First-principles data

Crystal; Space group; System; measured; Theory; Remark; Result
tetragonal NiTiMg; P4/nmm; -; -; DFT-r2SCAN; -; "distance to the convex hull 42 meV/atom; cohesive energy (E_coh) 3.91 eV per atom; DOS at the Fermi level 0.86 per eV per atom; bare Sommerfeld coefficient 6.09 mJ/(mol K²); crystal density 4.62 g/cc"
TiAl2; Cmmm; -; -; PBEsol+DMFT; -; Sommerfeld constant 3.159 mJ/(mol K²)
tetragonal AuPd2Y2; P4/mbm; -; -; DFT-r2SCAN; -; "distance to the convex hull 29 meV/atom; cohesive energy (E_coh) 4.88 eV per atom; DOS at the Fermi level 0.56 per eV per atom; bare Sommerfeld coefficient 6.65 mJ/(mol K²); crystal density 9.26 g/cc; formation energy per atom including spin-orbit coupling -0.909 eV per atom"
monoclinic Sn4InCo; C2/c; -; -; DFT-r2SCAN; -; "distance to the convex hull 119 meV/atom; cohesive energy (E_coh) 3.25 eV per atom; DOS at the Fermi level 0.42 per eV per atom; bare Sommerfeld coefficient 5.94 mJ/(mol K²); crystal density 7.55 g/cc; formation energy per atom including spin-orbit coupling 0.120 eV per atom"
cubic Ce3LaO4; Pm-3m; -; -; r2SCAN+U; -; "distance to the convex hull 6 meV/atom; DOS at the Fermi level 0.50 per eV per atom; bare Sommerfeld coefficient 9.44 mJ/(mol K²); crystal density 7.87 g/cc"
Rb3Ac2ThS6; C2/m; -; -; r2SCAN+rVV10; -; "distance to the convex hull 36 meV/atom; cohesive energy (E_coh) 5.00 eV per atom; DOS at the Fermi level 0.39 per eV per atom; bare Sommerfeld coefficient 11.0 mJ/(mol K²); crystal density 5.08 g/cc; formation energy per atom including spin-orbit coupling -2.080 eV per atom"
tetragonal Cu3Ti2; P4/nmm; under +3.38% shear between [100] and [001]; -; PBEsol+DMFT; -; Sommerfeld constant 12.110 mJ/(mol K²)
HfMo2Fe9; R-3m; -; -; DFT-r2SCAN; -; "distance to the convex hull 135 meV/atom; cohesive energy (E_coh) 4.90 eV per atom; DOS at the Fermi level 0.53 per eV per atom; bare Sommerfeld coefficient 15.1 mJ/(mol K²); crystal density 9.15 g/cc; formation energy per atom including spin-orbit coupling 0.068 eV per atom"
cubic AlPtMo6; Pm-3; -; -; DFT-PBEsol; -; "lowest q = 0 optical phonon frequency ν_opt (minus sign if imaginary) 125.7 cm⁻¹; average linear CTE at 300 K 5.991 ppm/K; mode-averaged Grüneisen parameter at T = 300 K 1.864; heat capacity at 300 K under constant pressure 189.04 J/(mol K); S(298.15 K) 232.00 J/(mol K)"
Ba3InGa; Cmcm; -; -; r2SCAN+rVV10; -; "distance to the convex hull 78 meV/atom; cohesive energy (E_coh) 2.86 eV per atom; DOS at the Fermi level 0.42 per eV per atom; bare Sommerfeld coefficient 4.95 mJ/(mol K²); crystal density 4.76 g/cc"
orthorhombic Zn2AgCu4; Immm; -; -; DFT-r2SCAN; -; "distance to the convex hull 76 meV/atom; cohesive energy (E_coh) 3.05 eV per atom; DOS at the Fermi level 0.28 per eV per atom; bare Sommerfeld coefficient 4.69 mJ/(mol K²); crystal density 8.86 g/cc"
Hf2Si; I4/mcm; -; -; r2SCAN, quasi-harmonic to first order, at constant pressure, with the electrons' part, if any; -; heat capacity at constant pressure at 300 K (r2SCAN) 70.2 J/(mol K)
rhombohedral Al3IrZr2; R-3m; -; -; DFT-r2SCAN; -; "distance to the convex hull 20 meV/atom; cohesive energy (E_coh) 5.71 eV per atom; DOS at the Fermi level 0.51 per eV per atom; bare Sommerfeld coefficient 7.20 mJ/(mol K²); crystal density 7.41 g/cc; formation energy per atom including spin-orbit coupling -0.829 eV per atom"
monoclinic Mn2La2CGe2; C2/m; -; -; PBEsol+DMFT; -; Sommerfeld constant 20.363 mJ/(mol K²)
orthorhombic Al4Cu2Rh; Cmmm; -; -; DFT-r2SCAN; -; "lowest q = 0 optical phonon frequency ν_opt (minus sign if imaginary) 110.1 cm⁻¹; average linear CTE at 300 K 10.52 ppm/K; mode-averaged Grüneisen parameter at T = 300 K 1.693; heat capacity at 300 K under constant pressure 160.30 J/(mol K); S(298.15 K) 183.26 J/(mol K)"
orthorhombic TiZrSi2; Amm2; -; -; PBEsol+DMFT; -; Sommerfeld constant 3.232 mJ/(mol K²)
rhombohedral BiCaO3; R-3; -; -; DFT-r2SCAN; -; "distance to the convex hull 74 meV/atom; cohesive energy (E_coh) 4.52 eV per atom; DOS at the Fermi level 0.14 per eV per atom; bare Sommerfeld coefficient 1.60 mJ/(mol K²); crystal density 6.54 g/cc; formation energy per atom including spin-orbit coupling -1.845 eV per atom"
Si; C2/m; -; Si (diamond, Fd-3m): heat capacity 20 J/(mol K) (300 K); DFT-r2SCAN; -; "constant-volume heat capacity at 50 K 2.4 J/(mol K); constant-volume heat capacity at 100 K 7.5 J/(mol K); constant-volume heat capacity at 200 K 15.7 J/(mol K); constant-volume heat capacity at 298 K 19.8 J/(mol K); constant-volume heat capacity at 600 K 23.5 J/(mol K); constant-volume heat capacity at 1000 K 24.4 J/(mol K)"
CaPtCu4; P-6m2; -; -; DFT-r2SCAN; -; "distance to the convex hull 25 meV/atom; cohesive energy (E_coh) 4.21 eV per atom; DOS at the Fermi level 0.28 per eV per atom; bare Sommerfeld coefficient 4.02 mJ/(mol K²); crystal density 8.82 g/cc; formation energy per atom including spin-orbit coupling -0.312 eV per atom"
trigonal AlMn5; P-3m1; -; -; r2SCAN, harmonic, at constant volume; -; harmonic phonon specific heat Cph at 298 K using the r2SCAN functional 139.8 J/(mol K)
rhombohedral Zn12Cu5Ba2; R-3m; -; -; DFT-r2SCAN; -; "distance to the convex hull 64 meV/atom; cohesive energy (E_coh) 2.30 eV per atom; DOS at the Fermi level 0.31 per eV per atom; bare Sommerfeld coefficient 13.7 mJ/(mol K²); crystal density 7.30 g/cc"
CaY2Ag3; P-3m1; -; -; DFT-r2SCAN; -; "distance to the convex hull 17 meV/atom; cohesive energy (E_coh) 3.46 eV per atom; DOS at the Fermi level 0.60 per eV per atom; bare Sommerfeld coefficient 8.52 mJ/(mol K²); crystal density 6.23 g/cc"
trigonal Co2NiHf3; P-3m1; -; -; PBEsol+DMFT; -; Sommerfeld constant 16.440 mJ/(mol K²)
hexagonal Ta2YB6; P6/mmm; -; -; DFT-r2SCAN; -; "distance to the convex hull 73 meV/atom; cohesive energy (E_coh) 7.05 eV per atom; DOS at the Fermi level 0.21 per eV per atom; bare Sommerfeld coefficient 4.41 mJ/(mol K²); crystal density 9.63 g/cc; formation energy per atom including spin-orbit coupling -0.697 eV per atom"
CrB-type vanadium monoboride (VB); -; -; -; PBEsol+DMFT; -; Sommerfeld constant 1.822 mJ/(mol K²)
rhombohedral Ni3PtCa2; R-3m; -; -; PBEsol+DMFT; -; Sommerfeld constant 22.008 mJ/(mol K²)
Zn(NH3)2Cl; C2/c; -; -; r2SCAN+rVV10; -; "distance to the convex hull 70 meV/atom; cohesive energy (E_coh) 3.16 eV per atom; DOS at the Fermi level 0.04 per eV per atom; bare Sommerfeld coefficient 0.8 mJ/(mol K²); crystal density 1.91 g/cc"
LaO; Fm-3m; -; -; PET-OMAD-S (machine-learned potential); -; "average linear CTE at 300 K 10.27 ppm/K; mode-averaged Grüneisen parameter at T = 300 K 1.840; heat capacity at 300 K under constant pressure 46.50 J/(mol K); S(298.15 K) 58.84 J/(mol K)"
rhombohedral Zn2Au4CaSr; R-3m; -; -; DFT-r2SCAN; -; "distance to the convex hull 46 meV/atom; cohesive energy (E_coh) 3.16 eV per atom; DOS at the Fermi level 0.40 per eV per atom; bare Sommerfeld coefficient 7.52 mJ/(mol K²); crystal density 9.73 g/cc; formation energy per atom including spin-orbit coupling -0.604 eV per atom"
amorphous Ni–P (81 at.% Ni and 19 at.% P); -; -; -; DFT-r2SCAN; a learned potential made the glass; "S_vib(300 K) 3.48 k_B per atom; zero-point vibrational energy (ZPVE) 39.9 meV/atom"
BaLaPd2Ga2; P-3m1; -; -; PBEsol+DMFT; -; Sommerfeld constant 10.116 mJ/(mol K²)
orthorhombic Ir2CuCr3Zr6; Cmmm; -; -; PBEsol+DMFT; -; Sommerfeld constant 59.00 mJ/(mol K²)